CrGeSbO6 (space group P4_2nm) | r2SCAN+U | bulk modulus 233 GPa
ytterbium/zinc selenide (110) | r2SCAN meta-GGA | interface energy -4.55 J/m²
Ni3MoO4(TeO3)2 (space group P2_12_12_1) | r2SCAN+U | energy above hull 0.0 meV/atom | density 5.11 g/cm³ | formation energy with spin-orbit coupling -1.418 eV/atom
La2Ir9B6 (space group P6/mmm) | r2SCAN meta-GGA | mean interband ε2 from 800 to 2500 nm 18
Ba2RuNbO6 (space group Fm-3m) | r2SCAN meta-GGA | volume 13.3 Å³ per atom
PtZn4 (space group I4/m), (110)-oriented surface | r2SCAN meta-GGA | work function 3.56 eV
double perovskite Sr2InTaO6, Sn dopant on an In site | r2SCAN with HSE06 band edges (remark: further charges may be stable) | transition level above valence band (+1/-1) 4.70 eV | transition level below conduction band (+1/-1) 1.15 eV
HfPd6Cd (space group P4/mmm) | r2SCAN meta-GGA | formation energy -0.62 eV per atom
Na3Cr2ZrTe6 (space group C2/m) | r2SCAN+rVV10 | states at the Fermi level 0.45 per eV per atom
MgO (space group Fm-3m), (110)-plane biaxial strain: +2.4% | PBEsol on HSE06 bands + spin-orbit coupling | electron mobility at 300 K (mean over directions) 266.8 cm²/(V s) | electron mobility at 300 K (in the strained plane, on average) 270.3 cm²/(V s) | electron mobility at 300 K (normal to the strained plane) 259.8 cm²/(V s) [experiment: unstrained MgO (Fm-3m): electron mobility 10 cm²/(V s)]
B2 CoAl (space group Pm-3m), +3% biaxial strain in the (111) plane | MACE-MPA-0 (machine-learned potential) | lowest optical phonon at the zone centre (negative if imaginary) 239.1 cm⁻¹
ZnIn2GeN4 (space group I-42m) | r2SCAN meta-GGA | lowest optical phonon at the zone centre (negative if imaginary) 140.7 cm⁻¹ | mean lattice thermal conductivity at 300 K 38.88 W/(m K) | lattice thermal conductivity across the c axis at 300 K 38.59 W/(m K) | mean lattice thermal conductivity at 300 K with a single isotope of each element 40.20 W/(m K)
Mg2Ag3Au3 (space group Immm) | r2SCAN meta-GGA | calculated band gap 0.00 eV
SiC (space group C2/m) | HSE06 hybrid DFT | shortest distance from Si to its first shell of neighbours 1.903 Å | longest distance from Si to its first shell of neighbours 1.917 Å
ordered Sn0.5Si0.5S0.5Se1.5 (space group P2_1/m) | DFT-LDA (remark: doubtful) | mean electron effective mass 0.37 electron masses
Ba2NiNpS5 (space group Cmc2_1) | r2SCAN+rVV10 shifted to the HSE06 gap | calculated onset above band gap 0.07 eV | onset of direct absorption at 10 per μm 2.53 eV | direct absorption at 589 nm 1.8 per μm | efficiency of an ideal solar cell 0.5 μm thick by direct absorption 19.2 %